{"compound": "Al3GaMn", "space_group": "Imma, No. 74", "system": "(001)-plane biaxial strain: +1.5%", "method": "optPBE-vdW", "DOS within ~0.2 eV of EF [states/eV per atom]": 0.418, "spin polarisation near the Fermi level [%]": -0.35, "maximum atom-resolved spin moment [μB]": 0.671}